DFT results

According to r2SCAN+rVV10, NbS₄Se₂Ta₂ [Cm, monoclinic] has a vacuum level shift ΔE_vac across the layer of 0.18 eV, a vertical distance between the top and bottom atoms of a layer of 3.28 angstrom, a layer strain upon isolation from the bulk of 0.0 %, a stacking period per layer in the parent crystal of 6.30 angstrom and a shortest distance between atoms in adjacent layers of 3.60 angstrom.